Computed values

PET-OMat-S (machine-learned potential) run on TiPdSi (No. 62) finished: unit-cell volume = 179.4 Å³, number of formula units Z = 4
rev-vdW-DF2 run on Fe2SSe (No. 99) finished: unit-cell volume = 67.91 Å³, number of atoms in the cell = 4
r2SCAN meta-GGA run on Pd13B2 (No. 2) finished: unit-cell volume (15 atoms) = 211.5 Å³
r2SCAN meta-GGA run on Y3AlO (No. 166) finished: unit-cell volume (hexagonal axes, 15 atoms) = 315.4 Å³